First-principles data

We ran r2SCAN on Pt1 Rb2 Se2 (space group No. 71) and found that its volume of the conventional unit cell (10 atoms) is 295.0 Å³ and its volume per atom is 29.50 Å³.

When Br3 Cl1 Cs2 Pd1 (space group No. 38) is calculated with BLYP, the volume of the conventional unit cell (Z = 2) is 635.4 Å³.

When otavite (cadmium carbonate) (space group No. 167) is calculated with PBE, the volume of the conventional unit cell (hexagonal axes, 30 atoms) is 360.0 Å³ and the volume per atom is 12.00 Å³.

When Mg2 O1 (space group No. 164) is calculated with r2SCAN, the volume of the conventional unit cell (Z = 1) is 40.32 Å³.

We ran rev-vdW-DF2 on Li2RhAl (space group F-43m) and found that its volume of the conventional unit cell is 216.0 Å³, its number of atoms in the cell is 16 and its volume per atom is 13.50 Å³.

When As1 B1 Ga1 Sb1 (space group No. 160) is calculated with LDA, the volume of the conventional unit cell (hexagonal axes) is 228.8 Å³ and the number of formula units Z is 3.

When Na2BaSnO4 (space group P-1) is calculated with MACE-MPA-0 (machine-learned potential), the volume of the conventional unit cell (8 atoms) is 129.0 Å³.

When L12 Au3Ni is calculated with PBEsol, the volume of the conventional unit cell is 62.61 Å³ and the number of atoms in the cell is 4.